Calculations on ZrAs2O5 [P-1] with r2SCAN+rVV10 yield a cell volume of 226.2 Å³ and a number of formula units Z of 2.
With PBEsol, we obtain for ordered Hf0.25Ti0.75O2 [C222, no. 21] a cell volume of 287.2 Å³ and a number of atoms in the cell of 24.
With PBEsol, we obtain for AlLaSi2 [P-3m1, no. 164] a cell volume of 168.7 Å³, a number of formula units Z of 2 and a volume per atom of 21.09 Å³.
With r²SCAN, we obtain for RbCsCN2 [Cm, no. 8] a cell volume (Z = 2) of 225.9 Å³.